r2SCAN shifted to the HSE06 gap run on CrLaO₆Pd (P3̄1c) finished: n_∞ = 2.62, electronic contribution to the dielectric constant = 6.88, refractive index n (λ = 589 nm) = 3.19, long-wavelength birefringence = 0.256, birefringence Δn at 589 nm = 0.276, direct absorption edge (α = 1 μm⁻¹) = 2.05 eV
r2SCAN run on Ag2ZnSiO4 (I-4) finished: centre of the most intense infrared absorption band = 885 cm^-1, highest infrared intensity among the vibrational modes = 1696 km/mol, sum of infrared (IR) band intensities = 4372 km/mol, highest polar LO phonon frequency = 947 cm^-1
r2SCAN run on GaNbTi₂ (Cmcm) finished: occupation n_3d per Ti atom = 2.9, band center ε_3d − E_F of occupied Ti states = -1.31 eV, occupation n_4d per Nb atom = 4.5, band center ε_4d − E_F of occupied Nb states = -1.49 eV, occupation n_4s per Ga atom = 1.2, band center ε_4s − E_F of occupied Ga states = -6.84 eV
r2SCAN+rVV10 run on Cs₃LaPm₂S₆ (C2/m) finished: average electron effective mass = 0.53 m_0